crystal & symmetry & system & method & refractive index n at 193 nm (below the direct band gap) & double refraction at 193 nm (if that is longer than the direct-gap wavelength) \\
\hline
LiRaF3 & Pm-3m & gap: HSE06, wavelength: 193, thickness: 500 & r2SCAN with independent particles and HSE06's gap, at 193 nm & 1.68 & 0.000 \\